Co1 Mn4 O8 (C2/m, #12), 300 K / r2SCAN+U / upper cut-off frequency enclosing 50% of the integrated spectral thermal conductivity κ(ω) for 100 nm grains 123 1/cm / upper cut-off frequency enclosing 90% of the integrated spectral thermal conductivity κ(ω) for 100 nm grains 334 1/cm
As4 Co3 Cr1 (Pm, #6) / r²SCAN / ω_p 2.60 eV / Fermi velocity v_F (rms) 3.18 ×10⁵ m/s / ρλ 24.2 ×10⁻¹⁶ Ω m² / minimum unscreened plasma frequency 1.23 eV / max. plasma freq. 4.01 eV / ρλ product along the best axis 10.3 ×10⁻¹⁶ Ω m²
In5 La1 Ru1 (P4/mmm, #123) / r²SCAN / wavelength at the reflectance minimum 670 nm / reflectance R(λ_dip) 52 %
alpha-PbO (P4/nmm), interstitial O, in the growth that favours it most / r2SCAN+rVV10 with HSE06 band edges (remark: further charges may be stable) / defect formation energy with E_F halfway between the VBM and CBM 0.87 eV
Hf4 Sn1 Te5 (C2/m, #12) / r2SCAN+rVV10 / Re ε_r at 633 nm wavelength 5.1 / imaginary part of the dielectric constant at a wavelength of 633 nm 13
Rb3Ce2AcSe6 (C2/m) / r2SCAN+rVV10 / occupation n_5f per Ac atom 0.4 / mean energy of the filled actinium 5f states measured from the valence band edge -2.31 eV / occupation n_4p per Se atom 4.8 / mean energy of the filled selenium 4p states measured from the valence band edge -2.50 eV
Ag1 Mn1 Pd2 (P4/mmm, #123) / r²SCAN (remark: metallic, and in good metals electrons carry most of the heat) / Pugh ratio (K/G) 2.70 / v_l 4.56 km s⁻¹ / transverse sound velocity 2.27 km s⁻¹ / average sound velocity 2.55 km s⁻¹ / Debye temperature 304 K / lower limit of lattice thermal conductivity 0.82 W/m-K
Al2 Co1 N1 Ta3 (Fd-3m, #227) / r²SCAN / largest sphere-integrated spin magnetic moment 0.88 μB / E(best non-AM order) − E(best AM order) -8.9 meV per magnetic atom
Ba1 Ca1 Sr2 Te4 (P2/m, #10), 300 K / r2SCAN+rVV10 / κ_L 4.5 W/m-K / k_L (no isotope scattering) 4.6 W/m-K / κ_lat (grain size 100 nm) 3.0 W/m-K / lattice heat diffusivity 4.1 mm²/s / volumetric specific heat at constant volume 1.09 MJ/(m³ K) / specific-heat-weighted anharmonic phonon linewidth in percent of frequency 1.5
C1 Ge1 Ti1 V1 (P63mc, #186) / r²SCAN / formation energy -0.71 eV atom⁻¹
Al1 Ca3 N3 (P21/c, #14), Al_i, at the defect's most favorable μ limit / r2SCAN with HSE06 band edges / defect formation energy with E_F halfway between the VBM and CBM 3.72 eV
Ag1 Au4 Ba1 In2 (R-3m, #166) / r²SCAN / C11 106 GPa / C12 64.8 GPa / C13 47.2 GPa / C33 79.6 GPa / C44 15.0 GPa / C14 -15.3 GPa